First-principles data

crystal, symmetry, case, theory, remark, result
monoclinic ZrO2, P21/c, Sr on Zr's site next to interstitial F, PBE0, Sr_Zr–F_i(-1) can rearrange into a lower defect; the host may rearrange around Sr_Zr–F_i(-1); Sr_Zr–F_i can rearrange into a lower defect; the host may rearrange around Sr_Zr(0); F_i can rearrange into a lower defect, "pair binding energy (Sr_Zr⁰ + F_i⁻¹ ⇌ (Sr_Zr-F_i)⁻¹, positive means attraction) 2.27 eV"
monoclinic hafnium oxide, "P2_1/c, #14", Ca substituting for Hf paired with Ca substituting for Hf, PBE0, -, "pair binding energy (Ca_Hf⁻² + Ca_Hf⁻² ⇌ (Ca_Hf-Ca_Hf)⁻⁴, positive means attraction) -0.77 eV"
4H-silicon carbide, -, As substituting for Si paired with a vacancy on the C sublattice, HSE, -, "pair binding energy (As_Si⁺¹ + V_C⁺² ⇌ (As_Si-V_C)⁺³, positive means attraction) -0.23 eV; pair binding energy (As_Si⁺¹ + V_C⁺¹ ⇌ (As_Si-V_C)⁺², positive means attraction) 0.70 eV; pair binding energy (As_Si⁺¹ + V_C⁰ ⇌ (As_Si-V_C)⁺¹, positive means attraction) 1.59 eV; pair binding energy (As_Si⁺¹ + V_C⁻¹ ⇌ (As_Si-V_C)⁰, positive means attraction) 2.27 eV; pair binding energy (As_Si⁺¹ + V_C⁻² ⇌ (As_Si-V_C)⁻¹, positive means attraction) 2.61 eV"
HfZrO4, Pc, "Ta on Hf's site next to a vacancy of Zr, an ordered alloy", HSE, some electrons of Ta_Hf–v_Zr(-7) may be the host's own; Ta_Hf–v_Zr(-7) may not be converged; Ta_Hf–v_Zr can rearrange into a lower defect; some electrons of Ta_Hf(-3) may be the host's own; v_Zr can rearrange into a lower defect, "pair binding energy (Ta_Hf⁻³ + V_Zr⁻⁴ ⇌ (Ta_Hf-V_Zr)⁻⁷, positive means attraction) -0.98 eV"
α-quartz silica, -, C substituting for O paired with P substituting for Si, HSE, -, "pair binding energy (C_O⁻¹ + P_Si⁺¹ ⇌ (C_O-P_Si)⁰, positive means attraction) 2.49 eV"
α-alumina, "R-3c, #167", Si substituting for Al paired with Zr substituting for Al, HSE, some electrons of Si_Al–Zr_Al(-4) may be the host's own; some electrons of Si_Al(-3) may be the host's own, "pair binding energy (Si_Al⁻³ + Zr_Al⁻¹ ⇌ (Si_Al-Zr_Al)⁻⁴, positive means attraction) 1.92 eV"
wurtzite GaN, P63mc, Al on Ga's site next to As on N's site, HSE, -, "pair binding energy (Fermi level at the valence band maximum, positive means attraction) -0.14 eV; pair binding energy (Fermi level in the middle of the gap, positive means attraction) -0.22 eV; pair binding energy (Fermi level at the conduction band minimum, positive means attraction) -0.22 eV; pair binding energy (neutral pair from neutral constituents, positive means attraction) -0.22 eV"
beta-gallium oxide, -, Be substituting for Ga paired with Li substituting for Ga, HSE, -, "pair binding energy (Fermi level in the middle of the gap, positive means attraction) -0.50 eV; pair binding energy (Fermi level at the conduction band minimum, positive means attraction) -0.70 eV; pair binding energy (neutral pair from neutral constituents, positive means attraction) 0.58 eV"
bixbyite indium oxide, "Ia-3, #206", C substituting for O paired with C substituting for O, PBE0, C_O–C_O(+8) is lower with its parts further apart; C_O–C_O(+8) may not be converged; the host may rearrange around C_O(+4); a level of C_O–C_O may be missing, "pair binding energy (C_O⁺⁴ + C_O⁺⁴ ⇌ (C_O-C_O)⁺⁸, positive means attraction) -4.24 eV"
diamond cubic Si, Fd-3m, Zn on Si's site next to interstitial Si, HSE, Zn_Si–Si_i(0) has rearranged away from the named sites, "pair binding energy (Zn_Si⁻² + Si_i⁺² ⇌ (Zn_Si-Si_i)⁰, positive means attraction) 3.53 eV"
α-quartz GeO2, P3121, Al on Ge's site next to interstitial H, r²SCAN, -, "pair binding energy (Al_Ge⁰ + H_i⁺¹ ⇌ (Al_Ge-H_i)⁺¹, positive means attraction) 0.47 eV; pair binding energy (Al_Ge⁻¹ + H_i⁺¹ ⇌ (Al_Ge-H_i)⁰, positive means attraction) 1.24 eV"
monoclinic IGZO, "P2/m, #10", "W substituting for In paired with antisite Zn on the Ga sublattice, ordered alloy", PBE0, W_In(+3) may not be converged, "pair binding energy (W_In⁺³ + Zn_Ga⁻¹ ⇌ (W_In-Zn_Ga)⁺², positive means attraction) 0.95 eV"
wurtzite aluminum nitride, -, Y substituting for Al paired with a vacancy on the N sublattice, r²SCAN, -, "pair binding energy (Y_Al⁰ + V_N⁺³ ⇌ (Y_Al-V_N)⁺³, positive means attraction) 1.27 eV; pair binding energy (Y_Al⁰ + V_N⁺² ⇌ (Y_Al-V_N)⁺², positive means attraction) 1.21 eV; pair binding energy (Y_Al⁰ + V_N⁺¹ ⇌ (Y_Al-V_N)⁺¹, positive means attraction) 0.88 eV; pair binding energy (Y_Al⁰ + V_N⁰ ⇌ (Y_Al-V_N)⁰, positive means attraction) 1.34 eV; pair binding energy (Y_Al⁰ + V_N⁻¹ ⇌ (Y_Al-V_N)⁻¹, positive means attraction) 1.86 eV; pair binding energy (Y_Al⁰ + V_N⁻² ⇌ (Y_Al-V_N)⁻², positive means attraction) 1.87 eV"
beta-silicon nitride, -, vacancy on the N sublattice paired with the H interstitial, HSE, the host may rearrange around v_N–H_i(0), "pair binding energy (Fermi level in the middle of the gap, positive means attraction) 2.62 eV; pair binding energy (neutral pair from neutral constituents, positive means attraction) 3.70 eV"
C, Fd-3m, Al on C's site next to interstitial H, HSE, -, "pair binding energy (Fermi level at the valence band maximum, positive means attraction) 1.60 eV; pair binding energy (Fermi level in the middle of the gap, positive means attraction) 1.45 eV; pair binding energy (Fermi level at the conduction band minimum, positive means attraction) -1.26 eV; pair binding energy (neutral pair from neutral constituents, positive means attraction) 3.23 eV"
zinc-blende gallium arsenide, -, antisite Ga on the As sublattice paired with S substituting for As, r²SCAN, -, "pair binding energy (Ga_As⁰ + S_As⁺¹ ⇌ (Ga_As-S_As)⁺¹, positive means attraction) 0.16 eV; pair binding energy (Ga_As⁻¹ + S_As⁺¹ ⇌ (Ga_As-S_As)⁰, positive means attraction) 0.37 eV; pair binding energy (Ga_As⁻² + S_As⁺¹ ⇌ (Ga_As-S_As)⁻¹, positive means attraction) 0.59 eV"
zinc-blende aluminum arsenide, "F-43m, #216", C substituting for As paired with the H interstitial, r²SCAN, -, "pair binding energy (C_As⁻¹ + H_i⁺¹ ⇌ (C_As-H_i)⁰, positive means attraction) 1.19 eV; pair binding energy (C_As⁻¹ + H_i⁻¹ ⇌ (C_As-H_i)⁻², positive means attraction) 0.01 eV"